First-principles data

Ti₂CaO₅ (Pbam), electron carriers | r²SCAN+SOC | Seebeck coefficient at 900 K (doping 1e+18 per cm³): -782 μV/K | Seebeck coefficient at 900 K (doping 1e+19 per cm³): -584 μV/K | Seebeck coefficient at 900 K (doping 1e+20 per cm³): -385 μV/K | Seebeck coefficient at 900 K (doping 1e+21 per cm³): -184 μV/K
Ba₃RhC₃N₃ (P6₃/m), free holes | r²SCAN+SOC (remark: The undoped crystal's own electrons and holes change the coefficient by 10 μV/K or more up to 10¹⁹ per cm³ at 600 K and up to 10²⁰ at 900 K, and the second set's often at heavier doping and lower temperature too. Those values, of which some even have their sign reversed, hang on the gap, and on giving electrons and holes the same relaxation time. r2SCAN usually makes a gap too narrow. HSE06 gives these bands a gap of 0.97 eV) | Seebeck coefficient at 900 K (doping 1e+18 per cm³): -114 μV/K | Seebeck coefficient at 900 K (doping 1e+19 per cm³): 79 μV/K | Seebeck coefficient at 900 K (doping 1e+20 per cm³): 337 μV/K | Seebeck coefficient at 900 K (doping 1e+21 per cm³): 151 μV/K
strontium lutetium oxide (SrLu₂O₄) (Cmcm), electron carriers | r²SCAN+SOC | Seebeck coefficient at 900 K (doping 1e+18 per cm³): -591 μV/K | Seebeck coefficient at 900 K (doping 1e+19 per cm³): -394 μV/K | Seebeck coefficient at 900 K (doping 1e+20 per cm³): -204 μV/K | Seebeck coefficient at 900 K (doping 1e+21 per cm³): -64 μV/K
yttrium molybdate (Y₂Mo₃O₁₂) (Pba2), free holes | r²SCAN+SOC (remark: The holes are so heavy that they may hop rather than move in bands, which the calculation assumes) | Seebeck coefficient at 900 K (doping 1e+18 per cm³): 887 μV/K | Seebeck coefficient at 900 K (doping 1e+19 per cm³): 689 μV/K | Seebeck coefficient at 900 K (doping 1e+20 per cm³): 490 μV/K | Seebeck coefficient at 900 K (doping 1e+21 per cm³): 290 μV/K
Pt₂Tl₂O₇ pyrochlore, electron carriers | HSE06+SOC | Seebeck coefficient at 900 K (doping 1e+18 per cm³): -538 μV/K | Seebeck coefficient at 900 K (doping 1e+19 per cm³): -342 μV/K | Seebeck coefficient at 900 K (doping 1e+20 per cm³): -161 μV/K
CuAu-I ordered In₀.₅Ga₀.₅As, electron carriers | r²SCAN+SOC (remark: The undoped crystal's own electrons and holes change the coefficient by 10 μV/K or more up to 10¹⁸ per cm³ at 900 K, and the second set's often at heavier doping and lower temperature too. Those values hang on the gap, and on giving electrons and holes the same relaxation time. r2SCAN usually makes a gap too narrow. HSE06 gives these bands a gap of 0.59 eV) | Seebeck coefficient at 900 K (doping 1e+18 per cm³): -156 μV/K | Seebeck coefficient at 900 K (doping 1e+19 per cm³): -115 μV/K
Bi₂LuO₄I (P4/mmm), free holes | HSE06+SOC | Seebeck coefficient at 900 K (doping 1e+18 per cm³): 716 μV/K | Seebeck coefficient at 900 K (doping 1e+19 per cm³): 517 μV/K | Seebeck coefficient at 900 K (doping 1e+20 per cm³): 320 μV/K | Seebeck coefficient at 900 K (doping 1e+21 per cm³): 136 μV/K
NaZn4As3 (R-3m), electrons | HSE06+SOC | Seebeck coefficient at 900 K (doping 1e+18 per cm³): -369 μV/K | Seebeck coefficient at 900 K (doping 1e+19 per cm³): -446 μV/K | Seebeck coefficient at 900 K (doping 1e+20 per cm³): -262 μV/K | Seebeck coefficient at 900 K (doping 1e+21 per cm³): -84 μV/K
BiAuNa₂ (Cmcm), electron carriers | HSE06+SOC | Seebeck coefficient at 900 K (doping 1e+18 per cm³): -58 μV/K | Seebeck coefficient at 900 K (doping 1e+19 per cm³): -194 μV/K | Seebeck coefficient at 900 K (doping 1e+20 per cm³): -188 μV/K | Seebeck coefficient at 900 K (doping 1e+21 per cm³): -77 μV/K
RuNa₃H₇ (P4₂/mnm), electron carriers | r²SCAN+SOC | Seebeck coefficient at 900 K (doping 1e+18 per cm³): -677 μV/K | Seebeck coefficient at 900 K (doping 1e+19 per cm³): -479 μV/K | Seebeck coefficient at 900 K (doping 1e+20 per cm³): -283 μV/K | Seebeck coefficient at 900 K (doping 1e+21 per cm³): -108 μV/K
tellurium(VI) oxide (TeO₃) (Pnma), free holes | r²SCAN+SOC | Seebeck coefficient at 900 K (doping 1e+18 per cm³): 854 μV/K | Seebeck coefficient at 900 K (doping 1e+19 per cm³): 655 μV/K | Seebeck coefficient at 900 K (doping 1e+20 per cm³): 457 μV/K | Seebeck coefficient at 900 K (doping 1e+21 per cm³): 261 μV/K
6-manganese tetraphosphide (P1̄), free holes | r²SCAN+SOC (remark: The undoped crystal's own electrons and holes change the coefficient by 10 μV/K or more up to 10¹⁸ per cm³ at 600 K and up to 10¹⁹ at 900 K, and the second set's often at heavier doping and lower temperature too. Those values hang on the gap, and on giving electrons and holes the same relaxation time. r2SCAN usually makes a gap too narrow) | Seebeck coefficient at 900 K (doping 1e+19 per cm³): 306 μV/K | Seebeck coefficient at 900 K (doping 1e+20 per cm³): 366 μV/K | Seebeck coefficient at 900 K (doping 1e+21 per cm³): 198 μV/K
lithiowodginite (Ta₃LiO₈), electron carriers | HSE06+SOC | Seebeck coefficient at 900 K (doping 1e+18 per cm³): -722 μV/K | Seebeck coefficient at 900 K (doping 1e+19 per cm³): -523 μV/K | Seebeck coefficient at 900 K (doping 1e+20 per cm³): -326 μV/K | Seebeck coefficient at 900 K (doping 1e+21 per cm³): -136 μV/K
BiYO₃ (R3c), free holes | r²SCAN+SOC | Seebeck coefficient at 900 K (doping 1e+18 per cm³): 846 μV/K | Seebeck coefficient at 900 K (doping 1e+19 per cm³): 647 μV/K | Seebeck coefficient at 900 K (doping 1e+20 per cm³): 449 μV/K | Seebeck coefficient at 900 K (doping 1e+21 per cm³): 251 μV/K
TiGeO₃ (I4/m), free holes | HSE06+SOC | Seebeck coefficient at 900 K (doping 1e+18 per cm³): 736 μV/K | Seebeck coefficient at 900 K (doping 1e+19 per cm³): 538 μV/K | Seebeck coefficient at 900 K (doping 1e+20 per cm³): 345 μV/K | Seebeck coefficient at 900 K (doping 1e+21 per cm³): 180 μV/K
LaCa₃P₂N (Immm), electron carriers | r²SCAN+SOC (remark: The undoped crystal's own electrons and holes change the coefficient by 10 μV/K or more up to 10¹⁸ per cm³ at 900 K, and the second set's often at heavier doping and lower temperature too. Those values hang on the gap, and on giving electrons and holes the same relaxation time. r2SCAN usually makes a gap too narrow. HSE06 gives these bands a gap of 1.41 eV) | Seebeck coefficient at 900 K (doping 1e+18 per cm³): -443 μV/K | Seebeck coefficient at 900 K (doping 1e+19 per cm³): -360 μV/K | Seebeck coefficient at 900 K (doping 1e+20 per cm³): -185 μV/K | Seebeck coefficient at 900 K (doping 1e+21 per cm³): -88 μV/K